DFT results

DFT-r2SCAN run on YFe4Ge2 (Pnnm) finished: net magnetic moment = 1.40 μB/atom
DFT (LDA) run on RuAgF6 (R-3) finished: net magnetic moment = 0.38 μB/atom
DFT-r2SCAN run on YCu2F6 (C2/m) finished: net magnetic moment = 0.11 μB/atom
LDA (VWN) run on TaNiP (P6_3/mmc), keeping the HfNiP lattice finished: net magnetic moment = 0.00 μB/atom